amorphous Si0.6La0.4O1.8 on a MoTe2 monolayer substrate was studied in dielectric-dependent PBE0 (remark: a learned potential made the glass; this method failed its lab check), where its calculated band gap of the dielectric equals 7.354 eV.

Within dielectric-dependent PBE0, amorphous Hf0.6Y0.4O1.8 on a SiGe3 substrate (remark: a learned potential made the glass; this method failed its lab check) is found to have a calculated band gap of the dielectric of 6.224 eV.

amorphous P2Zr2O9 on a 4H-SiC substrate was studied in dielectric-dependent PBE0 (remark: a learned potential made the glass), where its calculated band gap of the dielectric equals 7.613 eV.

Within dielectric-dependent PBE0, amorphous Lu0.6Ga0.4O1.5 on 4H-SiC (remark: a learned potential made the glass) is found to have a calculated band gap of the dielectric of 5.348 eV.